{"formula": "InNdNi2", "sg": "Pmma", "xc": "r²SCAN", "EPC constant λ": 0.30, "percentage of the electron-phonon coupling constant λ from the three lowest branches [%]": 25, "SC transition temperature with 4f magnetism ignored [K]": 0.00, "superconducting critical temperature Tc in anisotropic theory with 4f magnetism ignored [K]": 0.00, "renormalized Sommerfeld coefficient γ0(1 + λep) [mJ/(K² mol of formula units)]": 6.1, "spin-summed Fermi-level DOS [per eV per atom]": 0.50}
{"formula": "Nb2GaC", "sg": "R3m", "xc": "r²SCAN", "EPC constant λ": 0.42, "percentage of the electron-phonon coupling constant λ from the three lowest branches [%]": 32, "critical temperature for superconductivity [K]": 0.56, "anisotropic Tc [K]": 0.65, "McMillan Tc [K]": 0.66, "critical temperature Tc estimated with the Allen–Dynes equation [K]": 0.67}
{"formula": "Cu4PtZr", "sg": "F-43m", "xc": "r²SCAN", "EPC constant λ": 0.13, "percentage of the electron-phonon coupling constant λ from the three lowest branches [%]": 23, "critical temperature for superconductivity [K]": 0.00, "anisotropic Tc [K]": 0.00, "renormalized Sommerfeld coefficient γ0(1 + λep) [mJ/(K² mol of formula units)]": 3.3, "spin-summed Fermi-level DOS [per eV per atom]": 0.21}
{"formula": "WMn2B4", "sg": "Immm", "xc": "GGA-PBEsol", "electron-phonon mass enhancement parameter λ of minority-spin carriers": 0.48, "λtr (minority spin)": 0.51}